Simulation summary

crystal; space group; functional; result
CuH4P2O6; P21/c; r²SCAN; "largest spin moment within a sphere 0.73 μB; best other order less best altermagnet -3.1 meV per magnetic atom"
HgMnBr3; C2/m; r2SCAN+U+rVV10; largest spin moment within a sphere 4.51 μB
A15 AuV3; Pm-3n; r²SCAN; "largest spin moment within a sphere 1.15 μB; best other order less best altermagnet -28 meV per magnetic atom"
Ni2AgF6; P42/mnm; r2SCAN+U; "largest spin moment within a sphere 1.73 μB; mean spin splitting in the top 1 eV of filled states 0.034 eV; mean spin splitting in the bottom 1 eV of empty states 0.14 eV; best other order less best altermagnet 3.4 meV per magnetic atom"
MgCoBr4; C2/m; r2SCAN+U+rVV10; largest spin moment within a sphere 2.67 μB
theta-Al45Cr7; -; r²SCAN; largest spin moment within a sphere 1.18 μB
ZnNiAs2O7; P21/c; r2SCAN+U; "largest spin moment within a sphere 1.69 μB; best other order less best altermagnet -0.5 meV per magnetic atom"
V3TiN4; Pm-3m; r²SCAN; largest spin moment within a sphere 1.34 μB
Ba5Sn2; Ibam; r²SCAN; largest spin moment within a sphere 0.24 μB
FeGeMoO6; P42nm; r2SCAN+U; "largest spin moment within a sphere 3.99 μB; best other order less best altermagnet -25 meV per magnetic atom"